First-principles data

We ran PBEsol on rhombohedral KNbO3 and found that its volume of the unit cell (hexagonal axes) is 192.5 Å³ and its number of formula units Z is 3.
We ran HSE06+D3(BJ) on AgC2S2O6F6 (P-1, no. 2) and found that its volume of the unit cell (Z = 1) is 238.2 Å³ and its volume per atom is 14.01 Å³.
We ran PET-MAD-S 1.6 (machine-learned potential) on TiNb2Mo3 (Cmmm, no. 65) and found that its cell volume is 199.4 Å³, its number of atoms in the cell is 12 and its volume per atom is 16.62 Å³.
When Mn2CoIn (F-43m, no. 216) is calculated with PBEsol (remark: doubtful), the unit cell volume (16 atoms) is 212.0 Å³.
When KNaTl2I4 (P2/m, no. 10) is calculated with PBEsol, the unit-cell volume is 317.0 Å³, the number of formula units Z is 1 and the volume per atom is 39.62 Å³.
We ran revPBE on paramelaconite (Cu4O3) and found that its cell volume is 355.6 Å³, its number of atoms in the cell is 28 and its volume per atom is 12.70 Å³.
When Pb2AlNbO6 (P4/mmm, no. 123) is calculated with PBE, the unit cell volume is 125.3 Å³ and the number of formula units Z is 1.
We ran r2SCAN on RaO (P63/mmc, no. 194) and found that its volume of the unit cell is 90.67 Å³ and its number of formula units Z is 2.
When Fe2Co3Ni3 (P4mm, no. 99) is calculated with MACE-MPA-0 (machine-learned potential), the unit-cell volume (8 atoms) is 89.99 Å³.
We ran r²SCAN+D3(BJ) on InB2N2Sb (P3m1, no. 156) and found that its conventional cell volume (6 atoms) is 72.29 Å³.
When TaW7Se16 (P-6m2) is calculated with r²SCAN+rVV10, the volume of the unit cell (Z = 1) is 498.0 Å³.
When PmTaBr8 (P2/c) is calculated with r²SCAN+rVV10, the volume of the unit cell is 658.4 Å³ and the number of formula units Z is 2.
We ran SevenNet-0 (machine-learned potential) on Ga3In2Sb5 (R3m) and found that its unit cell volume (hexagonal axes) is 978.3 Å³, its number of formula units Z is 3 and its volume per atom is 32.61 Å³.
We ran r²SCAN+D3(BJ) on Nb2W2S5Te2Se (Pm, no. 6) and found that its volume of the conventional unit cell is 253.1 Å³, its number of formula units Z is 1 and its volume per atom is 21.09 Å³.
When BaAgGe2 (Cmcm) is calculated with r2SCAN, the unit cell volume is 400.8 Å³ and the number of atoms in the cell is 16.
We ran PET-OMAD-S (machine-learned potential) on TaNbMo2As8 (Cm, no. 8) and found that its conventional cell volume is 411.3 Å³ and its number of formula units Z is 2.
We ran r2SCAN on Cd4ZnS5 (Imm2, no. 44) and found that its volume of the unit cell is 483.1 Å³ and its number of formula units Z is 2.
We ran r2SCAN on MgPdAl (Pnma, no. 62) and found that its unit-cell volume is 200.2 Å³, its number of atoms in the cell is 12 and its volume per atom is 16.68 Å³.
When SrNbWTe5 (P21/m, no. 11) is calculated with r2SCAN, the volume of the unit cell is 971.5 Å³ and the number of atoms in the cell is 32.
When trigonal Te (P3121) is calculated with r²SCAN+D4, the cell volume (3 atoms) is 103.8 Å³ and the volume per atom is 34.60 Å³.
When Pr2Mn3Sb4S12 (P-1) is calculated with r2SCAN, the conventional cell volume (21 atoms) is 474.0 Å³.
We ran PBEsol on Sc2Pd2Pb (P4/mbm) and found that its volume of the conventional unit cell is 190.0 Å³ and its number of formula units Z is 2.
We ran r²SCAN+D3(BJ)-ATM on LaAuSn (P63mc, no. 186) and found that its unit-cell volume is 156.1 Å³ and its number of formula units Z is 2.
When BaAgP (P63/mmc) is calculated with optB88-vdW, the cell volume (6 atoms) is 160.0 Å³ and the volume per atom is 26.66 Å³.